According to r²SCAN+U and HSE06, triclinic Mg₃V₄(PO₄)₆ (space group #2) has an electronic part of the relative permittivity (εel) of 3.12, an ionic dielectric constant ε_ion of 5.04, a refr. index of 1.77, a Δn of 0.041, an electronic zero-frequency reflectivity R(0) of 0.077 and a high-frequency polarizability α∞ of 40.2 Å³ per formula unit.
Experiment gives ZrO2 (P42/nmc) an electronic permittivity of 4.9 (tetragonal, average over directions). At the DFT (PBEsol) level, ZrO2 (space group P42/nmc) (on the r2SCAN structure) (remark: on the structure from r²SCAN) shows an electronic part of the relative permittivity (εel) of 5.56.
At the hybrid DFT (HSE06) level, NdCu3Fe4O12 (space group Im-3) shows an electronic part of the relative permittivity (εel) of 7.64, a refr. index of 2.76, a Δn of 0.000, an electronic zero-frequency reflectivity R(0) of 0.220 and a high-frequency polarizability α∞ of 33.3 Å³ per formula unit.
According to DFT (r2SCAN), Ta2Rh2GaSb (space group I-42d) has an electronic part of the relative permittivity (εel) of 18.4, an ionic dielectric constant ε_ion of 7.93, a refr. index of 4.29, a Δn of 0.001, an electronic zero-frequency reflectivity R(0) of 0.387 and a high-frequency polarizability α∞ of 22.6 Å³ per formula unit.